Calculated properties

## orthorhombic YF<sub>3</sub>, neutral V<sub>F</sub> center (on the site with bonds of Y 2.29, Y 2.30, Y 2.50 Å), q=0, unpaired electrons: 1
RPA+ on r2SCAN's orbitals results
remark: not checked against measurements
energy of formation taking half the total energy of an isolated F<sub>2</sub> molecule as the reference: 7.01 eV

## a-Si<sub>4</sub>N<sub>2</sub>O<sub>5</sub>, As<sub>Si</sub> center, mean over sites, Fermi level at the valence band's top, against black As and Si
r2SCAN results
remark: the same calculation in HSE06 failed its lab check in oxides; a learned potential made the glass
ΔH<sub>f</sub> of the defect, charge state +1: 4.63 eV
ΔH<sub>f</sub> of the defect, charge state 0: 6.22 eV
ΔH<sub>f</sub> of the defect, charge state -1: 7.36 eV

## a-Sc<sub>2</sub>O<sub>3</sub>, Ag<sub>i</sub> center, mean over sites, Fermi level at the valence band's top, against fcc Ag
r2SCAN results
remark: the same calculation in HSE06 failed its lab check; a learned potential made the glass
ΔH<sub>f</sub> of the defect, charge state +3: -0.67 eV
ΔH<sub>f</sub> of the defect, charge state +2: 0.03 eV
ΔH<sub>f</sub> of the defect, charge state +1: 0.51 eV
ΔH<sub>f</sub> of the defect, charge state 0: 3.99 eV
ΔH<sub>f</sub> of the defect, charge state -1: 7.05 eV

## a-Al<sub>2</sub>HfO<sub>5</sub>, Cl<sub>O</sub> center, mean over sites, Fermi level at the valence band's top, against Cl2 molecules and O2 molecules
HSE06 results
remark: this method failed its lab check; a learned potential made the glass; the carrier often lies away from the defect
ΔH<sub>f</sub> of the defect, charge state 0: 5.22 eV
ΔH<sub>f</sub> of the defect, charge state -1: 9.76 eV